crystal; symmetry; system; method; remark; result
Lu3Pd4; R-3; (41-50) surface; r²SCAN+rVV10; -; surface energy 1.65 J/m2
MgZnSe2; Pmn21; (010) surface, ending in ZnSe over MgSe; r²SCAN+rVV10; -; "outer atoms move out from slab middle (Zn) -0.50 Å; outer atoms move out from slab middle (Se) 0.14 Å"
Cs3RbAu2P2; Pm; -; r²SCAN+rVV10; -; bulk modulus 22 GPa
Ca3MoO6; C2/m; -; DFT-PBEsol; doubtful; hole mass (harmonic mean over directions) 4.154 m_e
schafarzikite-type MgSb2O4; -; Al atom occupying a Mg lattice site (Al(Mg)); DFT-HSE06; -; "transition level above valence band (+1/0) 3.27 eV; transition level below conduction band (+1/0) 0.15 eV"
stannite Cu2ZnGeSe4; -; Ga atom occupying a Cu lattice site (Ga(Cu)), 1 in 8; PET-OMat-S (machine-learned potential); -; substitution energy 0.36 eV
Zn4CrN4S; I-4; Li atom occupying a Zn lattice site (Li(Zn)); r²SCAN+rVV10, against HSE06's band edges; -; defect's donor level, below the conduction-band bottom 1.69 eV
CsTcO4; Pnma; -; DFT-r2SCAN; -; "elastic constant (C11) 21.7 GPa; elastic constant (C12) 15.8 GPa; elastic constant (C13) 6.3 GPa; elastic constant (C22) 31.8 GPa; elastic constant (C23) 13.2 GPa; elastic constant (C33) 30.0 GPa"
β-NaGaO2; -; O vacancy (V(O)), site 4a at 0.04 0.59 0.36; DFT-HSE06; further charges may be stable; "transition level above valence band (+2/0) 2.23 eV; transition level below conduction band (+2/0) 2.43 eV"
K3LiU2Se6; C2/m; -; r²SCAN+rVV10; -; "mean Bader charge (K) 0.80 e; mean Bader charge (Li) 0.92 e; mean Bader charge (U) 1.98 e; mean Bader charge (Se) -1.21 e"
C32H32N2O2; P-1; -; r²SCAN+rVV10; -; "electrons per atom (filled shells, N 2p) 3.5; band centre from the valence band top (filled shells, N 2p) -4.30 eV"
Y3Cu2Ga; P-3m1; -; DFT-r2SCAN; -; magnetic moment 0.00 μB/atom
SrAu2S2; I4_1/amd; Li atom occupying a Sr lattice site (Li(Sr)); r²SCAN+rVV10 with HSE06 band edges; -; "transition level above valence band (0/-1) 0.05 eV; transition level below conduction band (0/-1) 2.37 eV"
SrCa2Bi2; P-3m1; -; r²SCAN+rVV10; -; bulk modulus 31 GPa
K4Li4Te3Se; Pm; -; PET-OMAD-S (machine-learned potential); -; formation energy -1.07 eV/atom
NpCl6; R-3; -; r²SCAN+rVV10; -; distance to the next valence band of its spin 0.01 eV